{"formula": "ScMn5", "sg": "F-43m", "xc": "PET-OMat-S (machine-learned potential)", "remark": "not the ground state", "compression modulus [GPa]": 134}
{"formula": "YRh7", "sg": "Fm-3m", "xc": "r²SCAN", "compression modulus [GPa]": 224}
{"formula": "SrIr5Zn7", "sg": "Imm2", "xc": "r²SCAN", "compression modulus [GPa]": 147}
{"formula": "Nb2SnC MAX phase", "xc": "vdW-DF-cx", "compression modulus [GPa]": 176, "experiment": "bulk modulus = 180 GPa (MAX phase)"}
{"formula": "ZnB2O4", "sg": "C2/c", "xc": "PBEsol+U", "compression modulus [GPa]": 162}
{"formula": "CsK5P2", "sg": "P3m1", "xc": "LDA", "compression modulus [GPa]": 20}
{"formula": "MgV2O4", "sg": "C2/c", "xc": "r2SCAN+U", "compression modulus [GPa]": 186}
{"formula": "SnGeO4", "sg": "Cmmm", "case": "no spin", "xc": "r2SCAN+U", "compression modulus [GPa]": 230}
{"formula": "TaGe", "sg": "P213", "xc": "r²SCAN", "compression modulus [GPa]": 188}
{"formula": "Cr8Ru", "sg": "I4/mmm", "xc": "r²SCAN", "compression modulus [GPa]": 129}
{"formula": "Ti2MnCoIr2Al2", "sg": "P-4m2", "xc": "r²SCAN", "compression modulus [GPa]": 172}
{"formula": "CdC6O2N10H8", "sg": "Fdd2", "xc": "r2SCAN+rVV10", "compression modulus [GPa]": 17}
{"formula": "Mg5PdAu6", "sg": "Immm", "xc": "r²SCAN", "compression modulus [GPa]": 103}
{"formula": "TaW5Mo4", "sg": "P4/mmm", "xc": "EAM (force field)", "compression modulus [GPa]": 284}
{"formula": "ZrCr2Mn", "sg": "F-43m", "xc": "PBEsol", "compression modulus [GPa]": 208}
{"formula": "TaRu3", "sg": "P-6m2", "xc": "r²SCAN", "compression modulus [GPa]": 284}
{"formula": "VCoRu2", "sg": "P4/mmm", "xc": "r²SCAN", "compression modulus [GPa]": 263}
{"formula": "CaP2O6", "sg": "P21/c", "xc": "r²SCAN", "compression modulus [GPa]": 56}
{"formula": "Rb2KPdF6", "sg": "I4/m", "xc": "PET-MAD-S 1.6 (machine-learned potential)", "compression modulus [GPa]": 39}
{"formula": "SrAgBiTe3", "sg": "P21/m", "xc": "r2SCAN+rVV10", "compression modulus [GPa]": 37}
{"formula": "TiMoN2", "sg": "P63/mmc", "xc": "PET-OMat-S (machine-learned potential)", "compression modulus [GPa]": 310}
{"formula": "PbSn3O8", "sg": "P2/m", "xc": "r²SCAN", "compression modulus [GPa]": 188}
{"formula": "LaYTl2S4", "sg": "P2/m", "xc": "MACE-MPA-0 (machine-learned potential)", "compression modulus [GPa]": 39}
{"formula": "RuNb3O10", "sg": "I4/mmm", "xc": "r²SCAN", "compression modulus [GPa]": 176}
{"formula": "MgHgZn2Te4", "sg": "I-4", "xc": "PBEsol", "compression modulus [GPa]": 44}
{"formula": "PbMnO(BO3)", "sg": "Pnma", "xc": "r2SCAN+U+rVV10", "compression modulus [GPa]": 79}
{"formula": "CaRuAl4Si2", "sg": "P4/mmm", "xc": "r²SCAN", "compression modulus [GPa]": 97}
{"formula": "Ag2BiAlSe4", "sg": "C2/m", "xc": "PET-OMat-S (machine-learned potential)", "compression modulus [GPa]": 57}
{"formula": "HfTiP2", "sg": "P-3m1", "xc": "r²SCAN", "compression modulus [GPa]": 146}
{"formula": "TaTiRu2", "sg": "P4/mmm", "xc": "PET-OMat-S (machine-learned potential)", "compression modulus [GPa]": 226}
{"formula": "ZrPtSi3", "sg": "P2/m", "xc": "r²SCAN", "compression modulus [GPa]": 156}
{"formula": "Ti5Mo2", "sg": "R-3m", "xc": "r²SCAN", "compression modulus [GPa]": 141}